Simulation summary

SrAu2Al (Pnma) | r2SCAN meta-GGA | average volume per atom: 23.0 Å³ per atom
rhombohedral Ca3SiO5 (R3m), evaluated at temperature T = 300 K | r2SCAN meta-GGA | cubic-to-harmonic force ratio in percent at classical thermal displacements: 15 | four-phonon share of heat-carrying phonon scattering in per cent: 9 | coherence contribution to lattice thermal conductivity in percent: 21
Ru3Sn7 (Im-3m), Ru_Sn + Sn_Ru antisite pair, charge: 0 | r2SCAN meta-GGA | site-exchange energy for two neighboring atoms: 2.83 eV
AlPO4 (P2_1), -2.4% isotropic strain within the (001) plane | SOGGA | total energy per atom referenced to zero strain: 2.369 meV/atom | average in-plane stress (σxx + σyy)/2 (tensile > 0): -0.718 GPa
orthorhombic TlAgTe(001) on a monoclinic Nb2O5(100) substrate | r2SCAN+rVV10 with HSE06 band edges | VBM of TlAgTe relative to Nb2O5: 3.72 eV | CBM of TlAgTe relative to Nb2O5: 0.494 eV
Al17O21N3 (P1), point defect V_{O}, at (0.84, 0.58, 0.82) on Wyckoff site 1a, growth optimized to form this defect | r2SCAN with HSE06 band edges (remark: further charges may be stable) | formation energy (EF = Eg/2): 1.58 eV
C12H24B2F8Na5NdO21 (R32) | r2SCAN+rVV10 | average volume per atom: 9.8 Å³ per atom
Sc2FeNiGa4 (Amm2) | r2SCAN meta-GGA | ⟨V_Bader⟩(Sc): 11.4 Å3 | ⟨V_Bader⟩(Fe): 15.7 Å3 | ⟨V_Bader⟩(Ni): 15.8 Å3 | ⟨V_Bader⟩(Ga): 17.8 Å3
MnSn2SbS5 (Cmc2_1) | r2SCAN+rVV10 | density of states at the Fermi level with spin-orbit coupling: 0.13 per eV per atom
Si3GeO8 (Pmmm) | r2SCAN meta-GGA (remark: without LO-TO splitting) | highest-frequency Γ mode without LO–TO splitting: 946 cm-1
C32H34 (P-1) | r2SCAN+rVV10 | b-axis hole effective mass: 8.7 m0
Y3Rh2Si4 (C2/m) | r2SCAN meta-GGA | 4d orbital population per Y atom (occupied states): 2.2 | occupied Y 4d band center relative to the Fermi level: -2.64 eV | 4d orbital population per Rh atom (occupied states): 8.4 | occupied Rh 4d band center relative to the Fermi level: -3.32 eV | 3p orbital population per Si atom (occupied states): 2.8 | occupied Si 3p band center relative to the Fermi level: -3.31 eV
Cs2Cd2F4BrCl (I4mm), constrained to the Rb2Cd2F4BrCl lattice | DFT (PBEsol) | static εr: 5.5
ScAlSiO5 (Pmma) | r2SCAN meta-GGA | total magnetic moment per atom: 0.00 μ_B/atom
Ca7TeBr12 (R-3) | r2SCAN+rVV10 | mean atoms-in-molecules (AIM) charge on Ca: 1.55 e | mean atoms-in-molecules (AIM) charge on Te: -1.42 e | mean atoms-in-molecules (AIM) charge on Br: -0.79 e
MgGaAlTe2Se2 (C2) | r2SCAN+rVV10 and r2SCAN | C11: 74.3 GPa | C12: 31.2 GPa | C13: 14.6 GPa | C22: 47.5 GPa | C23: 30.0 GPa | C33: 56.8 GPa
C10H17IO5 (P2_1) | r2SCAN+rVV10 | 2p orbital population per C atom (occupied states): 2.7 | occupied C 2p band center relative to the valence band maximum: -4.96 eV | 1s orbital population per H atom (occupied states): 0.7 | occupied H 1s band center relative to the valence band maximum: -4.89 eV | 2p orbital population per O atom (occupied states): 4.5 | occupied O 2p band center relative to the valence band maximum: -3.57 eV
SnCdSe2 (P3m1) | HSE06 hybrid DFT | calculated band-gap energy: 0.67 eV
Cs2KLiTe2 (Ibam) | r2SCAN+rVV10 | principal component of the electric field gradient at the tellurium site: 5.82 ×10²¹ V/m² | asymmetry parameter of the electric field gradient at Te: 0.82
ScNb2C2 (C2/c) | r2SCAN meta-GGA | absorptive part of the interband relative permittivity at 0.5 eV: 53 | absorptive part of the interband relative permittivity at 0.75 eV: 52 | absorptive part of the interband relative permittivity at 1 eV: 37 | absorptive part of the interband relative permittivity at 1.25 eV: 26 | absorptive part of the interband relative permittivity at 1.5 eV: 21 | absorptive part of the interband relative permittivity at 2 eV: 15
LaCuSb (P-6m2) | r2SCAN meta-GGA | reflectance trough wavelength: 520 nm | reflectance at the dip minimum: 36 %
RuPtCuSi (F-43m) | r2SCAN meta-GGA | volume-normalized absorption cross section of a small nanosphere in water (400–700 nm): 17 μm²/μm³ | volume-normalized absorption cross section of a small nanosphere in water (700–1350 nm): 5.9 μm²/μm³
anti-CdCl2-type Y2C, sheared by +4.5% between the [11-20] and [1-100] axes | HSE06 hybrid DFT | lowest zone-center optical phonon frequency (negative if imaginary): 126.5 cm-1
C10H15N3OS (P-1) | HSE06 hybrid DFT | calculated smallest direct band-gap energy Eg,dir: 4.20 eV | calculated energy gap including spin-orbit interaction: 4.11 eV